DFT results

## C₁₈H₁₄Cl₂PdS₂ (P1̄)
r²SCAN+rVV10 results
conduction-band density-of-states effective mass: 9.1 m₀
300 K effective density of conduction-band states NC: 6.9e+20 per cm³
energy difference between the first and second conduction bands: 0.00 eV
hole effective mass: 26 m₀
m*_DOS,h: 9.8 m₀
VB effective density of states at 300 K: 7.7e+20 per cm³

## thorium diselenide (Pnma), conduction electrons
r²SCAN + SOC results
remark: The undoped crystal's own electrons and holes change the coefficient by 10 μV/K or more up to 10¹⁸ per cm³ at 900 K, and the second set's often at heavier doping and lower temperature too. Those values hang on the gap, and on giving electrons and holes the same relaxation time. r2SCAN usually makes a gap too narrow. HSE06 gives these bands a gap of 1.03 eV
thermopower S with 1e+18 carriers/cm³ at 900 K: -334 μV K⁻¹
thermopower S with 1e+19 carriers/cm³ at 900 K: -394 μV K⁻¹
thermopower S with 1e+20 carriers/cm³ at 900 K: -207 μV K⁻¹
thermopower S with 1e+21 carriers/cm³ at 900 K: -58 μV K⁻¹

## Ge₄Se₃S (P1̄), Zr on the Ge site, on the 2i (0.24, 0.62, 0.62) site
hybrid DFT (HSE06) results
remark: further charges may be stable
zero-phonon line for electron capture in charge state +2: 0.89 eV
lattice relaxation energy for electron capture by the +2 charge state: 0.21 eV
mean phonon energy of the q → q − 1 electron-capture transition with q = +2: 21 meV
lower-bound Huang-Rhys factor for capture of an electron by the defect with charge +2: 10.0
classical nonradiative multiphonon (NMP) barrier for electron capture in charge state +2: 0.54 eV
PL peak position for radiative electron capture by the +2 charge state: 0.68 eV

## titanite-type CaGe₂O₅(110) slab (C2/c), terminated by O over CaGeO
DFT (r2SCAN) results
vertical relaxation of surface oxygen (negative towards the centre of the slab): -0.40 Å